Simulation summary

Crystal, Functional, Remark, Electron injection barrier [eV], Hole injection barrier [eV]
rutile RuO₂(100)/cubic LaAlO₃(110), r2SCAN+rVV10 with HSE06 band edges, this method failed a lab check: a barrier's change between two metals on one substrate, 2.42, 2.45